crystal  symmetry  system  expt.  functional  result
Ag6CrSiO8  I41/amd  -  -  r²SCAN  isochoric heat capacity (50 K) 112 J/(mol K); isochoric heat capacity (100 K) 192 J/(mol K); isochoric heat capacity (200 K) 274 J/(mol K); isochoric heat capacity (298 K) 317 J/(mol K); isochoric heat capacity (600 K) 370 J/(mol K); isochoric heat capacity (1000 K) 387 J/(mol K)
Co1 Hf1 Ni1 Ti1  F-43m  -  -  r²SCAN  energy above hull 112 meV/atom; cohesive energy 5.45 eV/atom; states at Fermi level 0.76 per eV per atom; unenhanced Sommerfeld coefficient 7.20 mJ/(mol K²); density 9.73 g/cm³; formation energy with spin-orbit coupling -0.349 eV/atom
Al1 Ni2 Sc1  P4/mmm  -  -  PBEsol+DMFT  electronic heat capacity coefficient γ 6.684 mJ/(mol K²)
C1 Ca1 Fe1  -  thin film exposing the (100) face, ca. 12 Å thick, in the ordered crystal's own setting  -  PBEsol+DMFT  electronic heat capacity coefficient γ 3.828 mJ/(mol K²)
SrPd2Au3  P6/mmm  -  -  r²SCAN  energy above hull 0.0 meV/atom; cohesive energy 3.92 eV/atom; states at Fermi level 0.26 per eV per atom; unenhanced Sommerfeld coefficient 3.72 mJ/(mol K²); density 12.26 g/cm³; formation energy with spin-orbit coupling -0.553 eV/atom
BaNiCuSi  P-6m2  -  -  r²SCAN  energy above hull 38 meV/atom; cohesive energy 4.18 eV/atom; states at Fermi level 0.54 per eV per atom; unenhanced Sommerfeld coefficient 5.12 mJ/(mol K²); density 5.84 g/cm³
As1 Cl1 Te1  P3m1  -  -  r²SCAN+rVV10  isochoric heat capacity (50 K) 32.1 J/(mol K); isochoric heat capacity (100 K) 56.7 J/(mol K); isochoric heat capacity (200 K) 69.3 J/(mol K); isochoric heat capacity (298 K) 72.3 J/(mol K); isochoric heat capacity (600 K) 74.1 J/(mol K); isochoric heat capacity (1000 K) 74.7 J/(mol K)
Al3 B1 Sb4  P-4m2  -  -  GGA-PBEsol  lowest optical phonon at the zone centre (negative if imaginary) 44.51 cm⁻¹; mean linear thermal expansion coefficient at 300 K 4.555 10⁻⁶/K; mean Grüneisen parameter at 300 K 0.595; heat capacity at constant pressure at 300 K 178.00 J/(mol K); entropy at 298.15 K 248.00 J/(mol K)
LaRhIr2B2  Cmmm  -  -  r²SCAN  energy above hull 44 meV/atom; cohesive energy 6.72 eV/atom; states at Fermi level 0.36 per eV per atom; unenhanced Sommerfeld coefficient 5.16 mJ/(mol K²); density 12.99 g/cm³; formation energy with spin-orbit coupling -0.707 eV/atom
Ta5Mo4Ni  P4/mmm  -  -  r²SCAN  energy above hull 41 meV/atom; cohesive energy 6.87 eV/atom; states at Fermi level 0.67 per eV per atom; unenhanced Sommerfeld coefficient 15.8 mJ/(mol K²); density 13.79 g/cm³; formation energy with spin-orbit coupling -0.183 eV/atom
Cd2 Ge2 N1 Sb3  C2  -  -  r²SCAN, harmonic, at constant volume  harmonic heat capacity at 298 K by r2SCAN 184.0 J/(mol K)
TaSi  P213  -  -  r²SCAN  energy above hull 118 meV/atom; cohesive energy 6.77 eV/atom; states at Fermi level 0.30 per eV per atom; unenhanced Sommerfeld coefficient 1.40 mJ/(mol K²); density 11 g/cm³; formation energy with spin-orbit coupling -0.470 eV/atom
Nd1 O12 Sr3 Ti4  Pm  -  -  r²SCAN+U  energy above hull 0.0 meV/atom; states at Fermi level 0.15 per eV per atom; unenhanced Sommerfeld coefficient 7.2 mJ/(mol K²); density 5.49 g/cm³; net moment without 4f moments 1 μB per formula unit
huntite-type GdCr3(BO3)4  -  -  -  r²SCAN+U  vibrational entropy (50 K) 14 J/(mol K); vibrational entropy (100 K) 54 J/(mol K); vibrational entropy (200 K) 164 J/(mol K); vibrational entropy (298 K) 270 J/(mol K); vibrational entropy (600 K) 526 J/(mol K); vibrational entropy (1000 K) 754 J/(mol K)
Ge1 Rh3 Zr2  P63/mmc  -  -  r²SCAN  energy above hull 99 meV/atom; cohesive energy 6.10 eV/atom; states at Fermi level 0.60 per eV per atom; unenhanced Sommerfeld coefficient 8.40 mJ/(mol K²); density 9.59 g/cm³
alpha-quartz SiO2  P3221  -  standard entropy 41.5 J/(mol K) (α-quartz, 298.15 K)  PET-OMAD-S (machine-learned potential)  entropy at 298.15 K 44.46 J/(mol K)
CaNi2O4  Pnma  -  -  PBEsol, harmonic, at constant volume  harmonic heat capacity at 298 K by PBEsol 137.9 J/(mol K)
Mg2 Se1 Te1  I-42d  -  -  r²SCAN+rVV10  vibrational entropy (50 K) 21.2 J/(mol K); vibrational entropy (100 K) 52.8 J/(mol K); vibrational entropy (200 K) 104.0 J/(mol K); vibrational entropy (298 K) 139.6 J/(mol K); vibrational entropy (600 K) 206.8 J/(mol K); vibrational entropy (1000 K) 257.2 J/(mol K)
O8 Sn3 Zr1  Pmmm  -  -  GGA-PBEsol  lowest optical phonon at the zone centre (negative if imaginary) 70.38 cm⁻¹; mean linear thermal expansion coefficient at 300 K 2.711 10⁻⁶/K; mean Grüneisen parameter at 300 K 0.610; heat capacity at constant pressure at 300 K 228.1 J/(mol K); entropy at 298.15 K 226.1 J/(mol K)
Nb3 Si4 Ti3  Amm2  -  -  r²SCAN  energy above hull 0.0 meV/atom; cohesive energy 6.02 eV/atom; states at Fermi level 0.31 per eV per atom; unenhanced Sommerfeld coefficient 7.4 mJ/(mol K²); density 5.75 g/cm³
Zr3RhPtAuZn3  P-6  -  -  r²SCAN  energy above hull 4 meV/atom; cohesive energy 4.73 eV/atom; states at Fermi level 0.49 per eV per atom; unenhanced Sommerfeld coefficient 10.44 mJ/(mol K²); density 10.23 g/cm³; formation energy with spin-orbit coupling -0.740 eV/atom
Se7 Sn5  C2/m  -  -  r²SCAN+rVV10, harmonic, at constant volume  harmonic heat capacity at 298 K by r2SCAN 290 J/(mol K)
Ag1 Cr8 Cu3 Se16  R3m  -  -  r²SCAN  energy above hull 4 meV/atom; cohesive energy 3.65 eV/atom; states at Fermi level 0.34 per eV per atom; unenhanced Sommerfeld coefficient 22.1 mJ/(mol K²); density 5.75 g/cm³
As1 Sb1 Y2  P4/mmm  -  -  PET-OMAD-S (machine-learned potential)  mean linear thermal expansion coefficient at 300 K 10.81 10⁻⁶/K; mean Grüneisen parameter at 300 K 1.589; heat capacity at constant pressure at 300 K 97.52 J/(mol K); entropy at 298.15 K 150.76 J/(mol K)